Computed values

MACE-MPA-0 (machine-learned potential) predicts that Ba3Au4 in Immm, no. 71 has a unit cell volume (Z = 2) of 458.9 Å³.
r2SCAN+rVV10 gives MnCu4C2S2 in P-1 a unit cell volume (Z = 8) of 1038 Å³.
r2SCAN+rVV10 predicts that CsOs2O6 in Fd-3m has a unit cell volume of 1037 Å³, a number of atoms in the cell of 72 and a volume per atom of 14.40 Å³.
DFT (r2SCAN) gives CaIr2GaGe in P4/nmm a unit cell volume of 179.2 Å³ and a number of formula units Z of 2.